- WC-type tantalum arsenide: r2SCAN (remark: metallic, and in good metals electrons carry most of the heat) K/μ 1.63, longitudinal sound velocity v$_L$ 5.24 km s⁻¹, transverse speed of sound 3.05 km s⁻¹, Debye velocity 3.38 km s⁻¹, θ$_D$ 389 K, theoretical minimum κ$_L$ 0.94 W/m·K
- CCrInSc$_2$ [#123]: r2SCAN (remark: metallic, and in good metals electrons carry most of the heat) K/μ 1.28, longitudinal sound velocity v$_L$ 6.43 km s⁻¹, transverse speed of sound 3.98 km s⁻¹, Debye velocity 4.39 km s⁻¹, θ$_D$ 508 K, theoretical minimum κ$_L$ 1.2 W/m·K